Simulation summary

DFT-PBEsol run on alpha-PbF2 finished: unit cell volume (Z = 4) = 188.8 Å³, volume per atom = 15.73 Å³
DFT-PBEsol run on Si8C7Ge [Pm] finished: unit cell volume = 182.1 Å³, number of formula units Z = 1
SevenNet-0 (machine-learned potential) run on Cr3Fe7Ni2Pd2 [P4mm] finished: unit cell volume = 167.9 Å³, number of formula units Z = 1, volume per atom = 12.00 Å³
HSE06+D3 run on LuOF [R-3m] finished: unit cell volume (hexagonal axes) = 220.5 Å³, number of formula units Z = 6
PET-OMAD-S (machine-learned potential) run on Sr2SnAs2 [Immm] finished: unit cell volume (Z = 2) = 267.7 Å³, volume per atom = 26.77 Å³
PET-OMat-S (machine-learned potential) run on Ti8Co4SnSb3 [Cm] finished: unit cell volume = 549.4 Å³, number of formula units Z = 2
DFT (r2SCAN) run on Sc5C2O3 [C2/m] finished: unit cell volume = 233.8 Å³, number of formula units Z = 2, volume per atom = 11.69 Å³
PET-OMat-S (machine-learned potential) run on Si5C2Ge3 [Cm] finished: unit cell volume (20 atoms) = 326.4 Å³, volume per atom = 16.32 Å³
DFT (r2SCAN) run on Ti35N36 [P-31m] finished: unit cell volume = 679.5 Å³, number of formula units Z = 1
B3LYP run on RbC8 [Fddd] finished: unit cell volume (Z = 8) = 991.4 Å³
vdW-DF-cx run on Ti2VNi [P4/mmm] finished: unit cell volume (Z = 1) = 55.28 Å³
PET-OMat-S (machine-learned potential) run on MnFe4Pt3Pd4 [Pmmm] (remark: not the ground state) finished: unit cell volume = 172.5 Å³, number of atoms in the cell = 12